Calculated properties

Q: What does r2SCAN give for HfMn (Pm-3m)?
A: The L* is 64, the colour parameter a* is 6, the CIE 1976 b* coordinate is -4 and the C* is 7.

Q: What does HSE06 give for CaHf4O9 (P-1)?
A: The calculated E$_{gap}$ is 6.20 eV.

Q: What does r²SCAN+rVV10 give for a film of trigonal Nd$_{2}$O$_{2}$S (01$\bar{1}$1) on TiO$_{2}$ (112) (I4$_{1}$/amd)?
A: The work of separation (WoS) is 1.02 J/m^2, the minimum interfacial distance is 1.79 Å and the dipole-induced potential shift at the interface is -1.35 eV.

Q: What does PET-OMAD-S (machine-learned potential) give for rhombohedral Be$_{2}$Zn$_{5}$S$_{7}$ (R3m, no. 160)?
A: The elastic modulus C$_{44}$ is 32.74 GPa, the Poisson's ratio from the Hill-averaged bulk and shear moduli is 0.295, the longitudinal wave velocity of the polycrystalline aggregate is 5.855 km/s, the polycrystalline shear wave velocity is 3.156 km/s and the Debye temperature derived from elastic moduli is 401.8 K.

Q: What does HSE06 give for CsRbCuF4 (Cmcm)?
A: The calculated E$_{gap}$ is 3.72 eV.

Task: estimate the r2SCAN result for rhombohedral Sc$_{4}$Rh$_{2}$AuIn (R$\bar{3}$m, no. 166).
Answer: interband part of Im ε(ω) at a photon energy of 0.5 eV 70, interband part of Im ε(ω) at a photon energy of 0.75 eV 31, interband part of Im ε(ω) at a photon energy of 1 eV 14, interband part of Im ε(ω) at a photon energy of 1.25 eV 8.8, interband part of Im ε(ω) at a photon energy of 1.5 eV 7.2 and interband part of Im ε(ω) at a photon energy of 2 eV 6.2

Q: What does r2SCAN give for tetragonal CuCrTeO$_{6}$ (P4$_{2}$nm, no. 102)?
A: The density ρ is 6.07 g/cm³.

Task: estimate the r2SCAN result for trigonal NiAm$_{6}$Si$_{2}$S$_{14}$ (P3, no. 143).
Answer: μ_0M_s 0.80 T and spin polarization at the Fermi level 100 %

Task: estimate the r²SCAN+rVV10 result for RbSn3As3 (Pnma).
Answer: DOS effective mass m$_{d}$* of the conduction band 0.62 m0, CB effective density of states at 300 K 1.2e+19 cm⁻³, energy difference between the first and second conduction bands 0.00 eV, valence-band hole effective mass 0.55 m0, m$_{h}$* (DOS) 0.95 m0 and 300 K effective density of valence-band states N$_{V}$ 2.3e+19 cm⁻³

Q: What does HSE06 with spin–orbit coupling give for tetragonal AgBiOS (P4/nmm, no. 129)?
A: The intrinsic σ/τ along the a axis at 600 K is 0.00016 ×10¹⁸ per Ω m s, the intrinsic σ/τ along the a axis at 900 K is 0.011 ×10¹⁸ per Ω m s, the c-axis electrical conductivity per relaxation time σ/τ of the undoped material at 600 K is 7.5e-05 ×10¹⁸ per Ω m s and the c-axis electrical conductivity per relaxation time σ/τ of the undoped material at 900 K is 0.0043 ×10¹⁸ per Ω m s.

Task: estimate the PBEsol result for cubic Ti$_{6}$SnSb (Pm$\bar{3}$, no. 200).
Answer: shear modulus μ 35 GPa and elastic modulus 96 GPa

Task: estimate the r²SCAN+rVV10 shifted to the HSE06 gap result for monoclinic RuHBrCl$_{6}$ (C2, no. 5).
Answer: calculated absorption edge offset above E$_{g}$ 0.02 eV, direct absorption onset at α = 10 μm⁻¹ 1.62 eV, absorption coefficient at 589 nm from direct transitions 0.68 per μm and η$_{max}$ of an ideal 0.5 μm thick solar cell (direct transitions only) 27.3 %

Task: estimate the r²SCAN+rVV10 result for glassy Sn$_{0.68}$Ga$_{0.14}$Al$_{0.09}$In$_{0.09}$O$_{1.84}$ (remark: a learned potential made the glass).
Answer: isochoric specific heat capacity from harmonic phonons at 100 K 0.161 J g⁻¹ K⁻¹, isochoric specific heat capacity from harmonic phonons at 150 K 0.244 J g⁻¹ K⁻¹, isochoric specific heat capacity from harmonic phonons at 200 K 0.310 J g⁻¹ K⁻¹, isochoric specific heat capacity from harmonic phonons at 250 K 0.360 J g⁻¹ K⁻¹, isochoric specific heat capacity from harmonic phonons at 300 K 0.398 J g⁻¹ K⁻¹ and isochoric specific heat capacity from harmonic phonons at 400 K 0.446 J g⁻¹ K⁻¹

Q: What does r2SCAN give for monoclinic Ba$_{3}$Zn$_{8}$Ga$_{3}$ (C2/m, no. 12)?
A: The spectral width of the indefinite-permittivity range is 0.00 eV and the average imaginary part of the interband relative permittivity (800–2500 nm) is 37.

Q: What does r2SCAN give for orthorhombic SrGa (Cmcm, no. 63)?
A: The plasma energy is 2.72 eV, the RMS Fermi velocity is 3.24 ×10⁵ m/s, the bulk resistivity × electron mean free path is 23.3 ×10⁻¹⁶ Ω m², the plasma frequency along the direction where it is lowest is 2.32 eV, the largest principal plasma frequency is 3.19 eV and the figure of merit ρλ along the optimal transport axis is 17.2 ×10⁻¹⁶ Ω m².

Task: estimate the r2SCAN result for monoclinic Li$_{6}$BrCl$_{5}$ (C2/m, no. 12).
Answer: average Bader charge of Li 0.91 e, average Bader charge of Br -0.89 e and average Bader charge of Cl -0.92 e